According to r²SCAN, AgCuS (Cmcm) has a formation energy of -0.18 eV/atom.

According to r2SCAN+rVV10, ilmenite-type MgSnO3 (R-3) has a formation energy of -2.38 eV/atom.

At the r2SCAN+U level, CuMg30ZnO32 (Pmmm) shows a formation energy of -2.93 eV/atom.

According to r²SCAN, BaSrAu2Si2 (P-6m2) ((2,2) superlattice) has a formation energy of -0.69 eV/atom.

At the r²SCAN level, RbPaVO5 (C2/c) shows a formation energy of -3.04 eV/atom.

According to HSE06, In2MnMgF6 (Fm-3m) has a formation energy of -2.60 eV/atom.

According to r2SCAN+rVV10, Zn2TeS (Pna21) has a formation energy of -0.72 eV/atom.

According to r²SCAN, Sr3Ag (Pnma) has a formation energy of -0.15 eV/atom.

At the HSE06 level, Ba2Ag (I4/mcm) shows a formation energy of -0.14 eV/atom.

At the BEEF-vdW, with its ensemble's spread level, CaO shows a formation energy of -3.04 eV/atom. In the lab, it shows a formation enthalpy of -151.9 kcal/mol (rock-salt, 298 K).

At the r²SCAN level, YMo2Fe2 (I4/mmm) shows a formation energy of 0.27 eV/atom.

At the r²SCAN level, CuHf2Sb3 (P-4m2) shows a formation energy of -0.39 eV/atom.